When orthorhombic PbCdSn2Se4 [No. 47] is calculated with GGA-PBEsol, the unit-cell volume is 206.4 Å³ and the number of atoms in the cell is 8. When trigonal Ga2PAs [No. 156] is calculated with GFN1-xTB (tight binding), the unit-cell volume is 185.8 Å³ and the number of formula units Z is 2. We ran LDA on MgO [F-43m] and found that its cell volume V (8 atoms) is 92.41 Å³. When cubic InAuPdSb [No. 216] is calculated with r²SCAN, the conventional cell volume is 327.0 Å³ and the number of atoms in the cell is 16. When orthorhombic CaAg2Al5 [No. 71] is calculated with r²SCAN, the unit cell volume (Z = 2) is 305.6 Å³. When orthorhombic BaTiP2 [No. 63] is calculated with OFR2, the unit cell volume (Z = 4) is 377.6 Å³ and the volume per atom is 23.60 Å³. We ran GGA-PBE on monoclinic CSi2 [No. 12] and found that its unit cell volume is 160.8 Å³, its number of atoms in the cell is 12 and its volume per atom is 13.40 Å³. When rhombohedral Cs3Tm3PuS8 [No. 166] is calculated with r2SCAN+rVV10, the cell volume (hexagonal axes, 45 atoms) is 1327 Å³. We ran r²SCAN on Sc2O [P4/nmm] and found that its volume of the unit cell (6 atoms) is 91.61 Å³ and its volume per atom is 15.27 Å³. When rhombohedral Ca2Fe6O11 [No. 166] is calculated with r²SCAN, the unit cell volume (hexagonal axes) is 831.1 Å³ and the number of formula units Z is 3. We ran EAM (force field) on tetragonal TiWAl6 [No. 123] (remark: doubtful: it relaxed to a cell whose proportions differ from the given one's by over 8%) and found that its volume of the unit cell is 134.7 Å³, its number of formula units Z is 1 and its volume per atom is 16.84 Å³. When rhombohedral Cr2O3 (chromia) [No. 167] is calculated with PBE+U, the unit cell volume (hexagonal axes) is 300.6 Å³, the number of formula units Z is 6 and the volume per atom is 10.02 Å³.